r²SCAN run on YbCo2Al8 (Pbam, #55) finished: absorption cross section per unit volume of a small sphere in water from 400 to 700 nm = 11 μm²/μm³, absorption cross section per unit volume of a small sphere in water from 700 to 1350 nm = 4.2 μm²/μm³
r²SCAN run on RbAg3Se2 (C2/m, #12) finished: E_form = -0.52 eV/atom
r²SCAN run on Y2Ge (Pnma, #62) finished: rigidity modulus = 39 GPa, E-modulus = 99 GPa
r²SCAN run on CaZnGa (P-6m2, #187) finished: intraband plasma frequency = 5.48 eV, rms electron group velocity at EF = 7.95 ×10⁵ m/s, ρλ = 14.1 ×10⁻¹⁶ Ω m², minimum plasma frequency = 4.28 eV, ωp,max = 7.32 eV, product of resistivity and electron mean free path along the most favourable axis = 8.33 ×10⁻¹⁶ Ω m²
r²SCAN run on Hf3CN2 (P-62m, #189), lattice parameters set to Nb3CN2 values finished: room-temperature resistivity = 56.0 uOhm cm
r²SCAN run on Ba3AgZn3 (C2/m, #12) finished: N(EF) = 0.89 per eV per atom
r2SCAN+U shifted to the HSE06 gap run on Ba6Ni5O15 (R32) finished: n⊥c (λ = 589 nm) = 2.41, refractive index at 589 nm for light polarized along c = 2.68
r²SCAN run on BaAu2Ga (Pnma) finished: R at λ = 450 nm = 47 %, R at λ = 550 nm = 54 %, R at λ = 633 nm = 53 %, R at λ = 650 nm = 53 %
r²SCAN run on beta-Mg2V2O7 finished: frequency-pressure slope of the highest phonon mode = 2.4 cm-1/GPa, Grüneisen parameter γi of the highest-wavenumber mode = 0.19, bulk modulus = 84 GPa
r²SCAN run on BaAl3Br12 (R3c, #161) finished: TC = 23 K
SevenNet-0 (machine-learned potential) run on Nb3VGa2C2 (P3m1) finished: cell volume per atom = 14.2 Å³ per atom
GGA-PBEsol run on Ti6TaNb (Pmm2), 1 + 1 superlattice finished: density of states within about 0.4 eV of the Fermi energy = 1.333 states/eV per atom